DFT results

DFT (r2SCAN) gives C15 Fe2Zr (Fd-3m, cubic) a heat capacity at constant volume (50 K) of 12.3 J/(mol K), a heat capacity at constant volume (100 K) of 40.8 J/(mol K), a heat capacity at constant volume (200 K) of 63.3 J/(mol K), a heat capacity at constant volume (298 K) of 69.3 J/(mol K), a heat capacity at constant volume (600 K) of 73.5 J/(mol K) and a heat capacity at constant volume (1000 K) of 74.4 J/(mol K).

DFT (r2SCAN) gives MnRhSb (F-43m) an energy above the hull (EAH) of 27 meV atom⁻¹, an atomisation energy per atom of 4.20 eV atom⁻¹, a DOS(EF) of 0.58 per eV per atom, a bare linear specific-heat coefficient γb of 4.08 mJ/(mol K²), a density of 8.18 g/cm3 and a formation energy with SOC of -0.457 eV atom⁻¹.

r2SCAN+rVV10 gives SmNaTe2 (R-3m, rhombohedral) a heat capacity at constant volume (50 K) of 50.8 J/(mol K), a heat capacity at constant volume (100 K) of 82.0 J/(mol K), a heat capacity at constant volume (200 K) of 94.8 J/(mol K), a heat capacity at constant volume (298 K) of 97.6 J/(mol K), a heat capacity at constant volume (600 K) of 99.2 J/(mol K) and a heat capacity at constant volume (1000 K) of 99.6 J/(mol K).

DFT (r2SCAN) gives Rh12RuFe3 (P4/mmm, tetragonal) an energy above the hull (EAH) of 19 meV atom⁻¹, an atomisation energy per atom of 5.42 eV atom⁻¹, a DOS(EF) of 0.85 per eV per atom, a bare linear specific-heat coefficient γb of 32.0 mJ/(mol K²) and a density of 11.54 g/cm3.

self-consistent phonons (a learned potential corrected by r2SCAN, on DFT's structure as the potential relaxed it when warm) gives PrCd3P3 (P63/mmc) (temperature: 600) a S_vib (600 K, SCPH, r2SCAN-corrected MLIP) of 378.0 J/(mol K), an onset temperature of phonon stability (SCPH, ML potential corrected to r²SCAN) of 0.0 K and an anharmonicity measure σ^A at 600 K without zero-point motion (SCPH, r2SCAN-corrected potential) of 0.36.

DFT (r2SCAN) predicts that Cu2Ag5Au4 (P2/m) has an energy above the hull (EAH) of 37 meV atom⁻¹, an atomisation energy per atom of 3.28 eV atom⁻¹, a DOS(EF) of 0.26 per eV per atom, a bare linear specific-heat coefficient γb of 6.7 mJ/(mol K²), a density of 13.12 g/cm3 and a formation energy with SOC of -0.030 eV atom⁻¹.

PET-OMat, harmonic, on a structure that the potential relaxed and DFT didn't gives FeP3N6 (Ibam, orthorhombic) an upper-to-lower edge frequency ratio of the lowest phonon band gap (machine-learning potential, 1 if no gap) of 1.01, a vibrational zero-point energy calculated with a machine learning force field of 106.4 meV atom⁻¹ and a harmonic lattice entropy at 298 K from ML force field phonons of 106 J/(mol K).

DFT (r2SCAN) predicts that Co4MgSc5 (P4/mmm, tetragonal) has an energy above the hull (EAH) of 3 meV atom⁻¹, an atomisation energy per atom of 4.35 eV atom⁻¹, a DOS(EF) of 0.37 per eV per atom, a bare linear specific-heat coefficient γb of 8.7 mJ/(mol K²) and a density of 4.67 g/cm3.

DFT (r2SCAN) gives Heusler MnFe2Si a 50 K vibrational entropy of 2.0 J/(mol K), a 100 K vibrational entropy of 15.2 J/(mol K), a 200 K vibrational entropy of 53.6 J/(mol K), a 298 K vibrational entropy of 86.0 J/(mol K), a 600 K vibrational entropy of 150.4 J/(mol K) and a 1000 K vibrational entropy of 200.0 J/(mol K).

DFT (r2SCAN) gives Tc2Li14N9 (P-3, trigonal) an energy above the hull (EAH) of 0.0 meV atom⁻¹, an atomisation energy per atom of 3.76 eV atom⁻¹, a DOS(EF) of 0.27 per eV per atom, a bare linear specific-heat coefficient γb of 16.0 mJ/(mol K²) and a density of 2.76 g/cm3.

DFT (r2SCAN) gives CsKNa2Li12Si4O16 (I4/m) a 50 K vibrational entropy of 40 J/(mol K), a 100 K vibrational entropy of 148 J/(mol K), a 200 K vibrational entropy of 392 J/(mol K), a 298 K vibrational entropy of 619 J/(mol K), a 600 K vibrational entropy of 1130 J/(mol K) and a 1000 K vibrational entropy of 1559 J/(mol K).

r2SCAN+rVV10 predicts that BaSbBr (P21/m, monoclinic) has a heat capacity at constant volume (50 K) of 42.6 J/(mol K), a heat capacity at constant volume (100 K) of 63.9 J/(mol K), a heat capacity at constant volume (200 K) of 72.0 J/(mol K), a heat capacity at constant volume (298 K) of 73.5 J/(mol K), a heat capacity at constant volume (600 K) of 74.4 J/(mol K) and a heat capacity at constant volume (1000 K) of 74.7 J/(mol K).